Simulation summary

Crystal  Symmetry  Method  Result
Sr5CaS6  C2/m  r2SCAN+rVV10  mean Bader charge (Sr) 1.52 e; mean Bader charge (Ca) 1.54 e; mean Bader charge (S) -1.52 e
RhPdCu₆  P4/mmm  DFT (r2SCAN)  mean Bader charge (Rh) -0.39 e; mean Bader charge (Pd) -0.40 e; mean Bader charge (Cu) 0.13 e
Au5Bi2  C2/m  DFT (r2SCAN)  mean Bader charge (Au) -0.26 e; mean Bader charge (Bi) 0.65 e
TiNi₁₂Ga₃  P4/mmm  DFT (r2SCAN)  mean Bader charge (Ti) 1.45 e; mean Bader charge (Ni) -0.23 e; mean Bader charge (Ga) 0.45 e
Sr₆(BP₄O₁₆)(PO₄)  I4̄c2  DFT (r2SCAN)  mean Bader charge (Sr) 1.70 e; mean Bader charge (B) 2.45 e; mean Bader charge (P) 3.86 e; mean Bader charge (O) -1.60 e
Ge₂ON₂  Cc  DFT (r2SCAN)  mean Bader charge (Ge) 2.27 e; mean Bader charge (O) -1.29 e; mean Bader charge (N) -1.62 e
Cu₂SnSeS₂  Cmc2₁  DFT (r2SCAN)  mean Bader charge (Cu) 0.52 e; mean Bader charge (Sn) 1.35 e; mean Bader charge (Se) -0.70 e; mean Bader charge (S) -0.85 e
HfFeCoB₂  I4̄m2  DFT (r2SCAN)  mean Bader charge (Hf) 1.83 e; mean Bader charge (Fe) 0.23 e; mean Bader charge (Co) -0.20 e; mean Bader charge (B) -0.93 e
Ca3Zn2Si4  C2/m  DFT (r2SCAN)  mean Bader charge (Ca) 1.39 e; mean Bader charge (Zn) -0.33 e; mean Bader charge (Si) -0.88 e
Ba₂LuS₃Br  P4/nmm  r2SCAN+rVV10  mean Bader charge (Ba) 1.53 e; mean Bader charge (Lu) 1.92 e; mean Bader charge (S) -1.39 e; mean Bader charge (Br) -0.82 e
LaPS₄  P2₁/c  r2SCAN+rVV10  mean Bader charge (La) 1.96 e; mean Bader charge (P) 1.62 e; mean Bader charge (S) -0.90 e
Cs₂RhNp₂Se₆  P1̄  r2SCAN+rVV10  mean Bader charge (Cs) 0.79 e; mean Bader charge (Rh) 0.40 e; mean Bader charge (Np) 1.82 e; mean Bader charge (Se) -0.94 e
TmIr₃B₂  P6/mmm  DFT (r2SCAN)  mean Bader charge (Tm) 1.76 e; mean Bader charge (Ir) -0.62 e; mean Bader charge (B) 0.06 e
CaBiPuO₆  P3̄1c  r2SCAN+U  mean Bader charge (Ca) 1.67 e; mean Bader charge (Bi) 2.00 e; mean Bader charge (Pu) 2.72 e; mean Bader charge (O) -1.07 e
PuNi3-type GdCo₃  -  DFT (r2SCAN)  mean Bader charge (Gd) 1.33 e; mean Bader charge (Co) -0.44 e
RaBi₂F₈  C2/m  DFT (r2SCAN)  mean Bader charge (Ra) 1.79 e; mean Bader charge (Bi) 2.28 e; mean Bader charge (F) -0.79 e
SrReO4Cl  C2/m  DFT (r2SCAN)  mean Bader charge (Sr) 1.69 e; mean Bader charge (Re) 2.97 e; mean Bader charge (O) -0.97 e; mean Bader charge (Cl) -0.80 e
SrCa₃GeSi₃  Pmm2  DFT (r2SCAN)  mean Bader charge (Sr) 1.28 e; mean Bader charge (Ca) 1.34 e; mean Bader charge (Ge) -1.38 e; mean Bader charge (Si) -1.30 e
SrZn₂Sn₂  I4/mmm  DFT (r2SCAN)  mean Bader charge (Sr) 1.40 e; mean Bader charge (Zn) -0.26 e; mean Bader charge (Sn) -0.44 e
Mn₃Fe₂  P4₁32  DFT (r2SCAN)  mean Bader charge (Mn) 0.25 e; mean Bader charge (Fe) -0.38 e
Y₃Fe₈Ni  R3̄m  DFT (r2SCAN)  mean Bader charge (Y) 1.51 e; mean Bader charge (Fe) -0.43 e; mean Bader charge (Ni) -1.05 e
Ag2HfF8  P-3m1  DFT (r2SCAN)  mean Bader charge (Ag) 1.32 e; mean Bader charge (Hf) 2.92 e; mean Bader charge (F) -0.69 e
TiO  P-62m  r2SCAN+U  mean Bader charge (Ti) 1.41 e; mean Bader charge (O) -1.41 e
ReAl₁₂  Im3̄  DFT (r2SCAN)  mean Bader charge (Re) -6.50 e; mean Bader charge (Al) 0.54 e
Ti₂IrZn  Cmcm  DFT (r2SCAN)  mean Bader charge (Ti) 1.36 e; mean Bader charge (Ir) -2.09 e; mean Bader charge (Zn) -0.63 e
C₇H₃AsF₈N₄S₃  P1̄  r2SCAN+rVV10  mean Bader charge (C) 0.36 e; mean Bader charge (H) 0.11 e; mean Bader charge (As) 3.26 e; mean Bader charge (N) -1.52 e; mean Bader charge (S) 1.86 e; mean Bader charge (F) -0.70 e
FrPdTe  C2/m  r2SCAN+rVV10  mean Bader charge (Fr) 0.76 e; mean Bader charge (Pd) -0.27 e; mean Bader charge (Te) -0.49 e
Y2Ir3Ge5  Ibam  DFT (r2SCAN)  mean Bader charge (Y) 1.78 e; mean Bader charge (Ir) -1.25 e; mean Bader charge (Ge) 0.04 e
K₃Er₂TmO₆  C2/m  DFT (r2SCAN)  mean Bader charge (K) 0.81 e; mean Bader charge (Er) 2.12 e; mean Bader charge (Tm) 2.13 e; mean Bader charge (O) -1.47 e
YbCoH₃  Pm3̄m  DFT (r2SCAN)  mean Bader charge (Yb) 1.45 e; mean Bader charge (Co) 0.17 e; mean Bader charge (H) -0.54 e
La₄CoBiSb  Cmcm  r2SCAN+rVV10  mean Bader charge (La) 1.23 e; mean Bader charge (Co) -1.35 e; mean Bader charge (Bi) -1.73 e; mean Bader charge (Sb) -1.82 e
SrAu₈Al₄  I4/mmm  DFT (r2SCAN)  mean Bader charge (Sr) 1.43 e; mean Bader charge (Au) -1.06 e; mean Bader charge (Al) 1.75 e